compound & symmetry & system & functional & dimensionless figure of merit at 600 K, optimized over hole concentration, with the phonon thermal conductivity scaled from 300 K \\
\hline
CdAlSbSe & R3m & temperature: 300 & derived from AMSET without the carriers' screening of phonons (r2SCAN's bands fitted to HSE06's, with spin-orbit coupling), and from the phonons' Boltzmann equation (r2SCAN+rVV10) & 0.12 \\